Compound & Space group & System & Theory & Remark & Result \\
\hline
zinc tin arsenide (ZnSnAs$_{2}$) & P$\bar{4}$m2, No. 115 & hole-type charge carriers & r2SCAN+SOC & The undoped crystal's own electrons and holes change the coefficient by 10 μV/K or more up to 10¹⁸ per cm³ at 300 K, up to 10¹⁹ at 600 K and up to 10²⁰ at 900 K, and the second set's often at heavier doping and lower temperature too. Those values, of which some even have their sign reversed, hang on the gap, and on giving electrons and holes the same relaxation time. r2SCAN usually makes a gap too narrow. HSE06 gives these bands a gap of 0.42 eV & maximum S²σ/τ at room temperature for abs(S) ≥ 100 μV/K 6.0 ×10¹⁰ W/(m K² s); maximum S²σ/τ at 600 K for abs(S) ≥ 100 μV/K 28 ×10¹⁰ W/(m K² s) \\
ReGaSi & P4/nmm & holes & r2SCAN+SOC & The undoped crystal's own electrons and holes change the coefficient by 10 μV/K or more up to 10¹⁸ per cm³ at 300 K, up to 10¹⁹ at 600 K and up to 10²⁰ at 900 K, and the second set's often at heavier doping and lower temperature too. Those values hang on the gap, and on giving electrons and holes the same relaxation time. HSE06 gives these bands a gap of 0.63 eV & thermopower at 900 K for a doping level of 1e+18 cm⁻³ 10 uV/K; thermopower at 900 K for a doping level of 1e+19 cm⁻³ 57 uV/K; thermopower at 900 K for a doping level of 1e+20 cm⁻³ 179 uV/K; thermopower at 900 K for a doping level of 1e+21 cm⁻³ 63 uV/K \\
BaMo(PO4)2 & P-3 & - & r2SCAN+U & - & principal EFG component V$_{zz}$ at the Ba site 9.53 ×10²¹ V/m²; Ba quadrupolar asymmetry parameter η$_{Q}$ 0.00; Ba quadrupolar coupling magnitude 54.4 MHz; maximum barium nuclear quadrupole resonance (NQR) frequency 27.2 MHz; principal EFG component V$_{zz}$ at the Mo site 14.1 ×10²¹ V/m²; Mo quadrupolar asymmetry parameter η$_{Q}$ 0.00 \\
Nb$_{13}$CuO$_{33}$ & C2/m, No. 12 & $\mathrm{Nb_{Cu}}$ defect & HSE06 hybrid DFT & By its imaginary polar vibration the perfect crystal would distort at 0 K, and these numbers are for the undistorted form & (+3/+4) level relative to the valence band maximum 0.73 eV; (+3/+4) level's depth below the conduction band minimum 1.24 eV; (+2/+3) level relative to the valence band maximum 1.55 eV; (+2/+3) level's depth below the conduction band minimum 0.43 eV \\